Simulation summary

amorphous LaAlO3, Co on Al's site, mean over sites | HSE06 (remark: this method missed its lab check; a learned potential made the glass) | vertical CTL (-2 → -1) vs. VBM 3.06 eV | vertical trap depth below the conduction band edge for q = -2 → -1 2.21 eV